Calculations on ruthenium sesquisilicide in P3̄m1, #164 with OFR2 yield a volume of the conventional unit cell of 69.77 Å³, a number of formula units Z of 1 and a volume per atom of 13.95 Å³.
Calculations on MnRh₃Zn₂ in Cmmm, #65 with DFT-r2SCAN yield a volume of the conventional unit cell (24 atoms) of 322.6 Å³.